Simulation summary

According to Boltzmann transport with scattering in proportion to the density of states (r2SCAN's bands fitted to HSE06's, with spin-orbit coupling), Ac2BiO2 (Cmce) (temperature: 300, bands: hse06, doping: 20) has a Seebeck coefficient α with DOS-proportional scattering at an n-type carrier density of 10²⁰ cm⁻³ and 300 K of -166 uV/K and a Seebeck coefficient at 300 K and a hole concentration of 10²⁰ cm⁻³ (scattering rate proportional to the DOS) of 156 uV/K.